{"formula": "Ir2In2Al", "sg": "C2/m", "xc": "DFT-PBEsol", "unit-cell volume [Å³]": 175.4, "number of formula units Z": 2, "volume per atom [Å³]": 17.54}
{"formula": "Li2B2SeS3", "sg": "C2", "xc": "MACE-MPA-0 (machine-learned potential)", "conventional cell volume [Å³]": 249.0, "number of atoms in the cell": 16}
{"formula": "Np₂O₇Sr₂", "sg": "P2₁/m, #11", "xc": "DFT-r2SCAN", "cell volume V [Å³]": 341.0, "number of formula units Z": 2}
{"formula": "La₂O₅Ti", "sg": "Pnma, #62", "xc": "DFT-r2SCAN", "unit cell volume (32 atoms) [Å³]": 495.7}